Computed values

H6 Na2 O6 Pt1 (#147), at 300 K
functional: r2SCAN+rVV10
lattice thermal conductivity along the a axis: 3.4 W/mK
lattice thermal conductivity along [010]: 3.4 W/mK

Mn3 O4 (#88)
functional: r2SCAN+U
pressure coefficient of the band gap dE_g/dP: -2.5 meV/GPa
computed change in band gap per unit volumetric strain: 0.39 eV
computed V(∂E_g^dir/∂V): 0.33 eV
d ln M/d ln V: 0.22
bulk modulus B: 160 GPa
experimental value: Mn3 O4 (I41/amd): bulk modulus 137.4 GPa